Crystal & Symmetry & System & Method & Result \\
\hline
cinnabar (HgS) & - & under uniaxial strain of -0.75% in the [0001] direction & r2SCAN+D3(BJ) & average Poisson strain 0.257 % \\
orthorhombic BiF$_3$ & - & - & r²SCAN & P$_s$ 0.0 μC/cm² \\
SrLa$_3$O$_4$Se$_3$ & No. 38 & - & r²SCAN & density ρ 5.62 g cm⁻³ \\
Mg2HgZn2Te5 & I-4m2 & at 1.5 GPa & HSE & theoretical minimum direct band gap 1.962 eV \\
MgGe2VO6 & P21/c & - & r2SCAN+U & n(Ge 4s) per atom summed over filled states 0.5; VBM-referenced center of mass of the occupied Ge 4s partial DOS -10.47 eV; n(Ge 4p) per atom summed over filled states 1.0; VBM-referenced center of mass of the occupied Ge 4p partial DOS -7.38 eV; n(V 3d) per atom summed over filled states 3.5; VBM-referenced center of mass of the occupied V 3d partial DOS -0.91 eV \\
magnesium mercury zinc sulfide (MgHg$_2$Zn$_3$S$_6$) & No. 156 & - & evGW0@r2SCAN & theoretical band gap E$_g$ 1.9 eV \\
sodium lanthanum tin selenide (NaLaSn$_2$Se$_4$) & No. 10 & 119Sn Mössbauer parameters & r2SCAN+rVV10 & site-averaged isomer shift δ$_{IS}$ (CaSnO$_3$ or SnO$_2$ reference) 3.98 mm/s \\
strontium zirconium oxide (Sr$_3$Zr$_2$O$_7$) & No. 139 & - & r2SCANh & formation enthalpy -3.5 eV per atom \\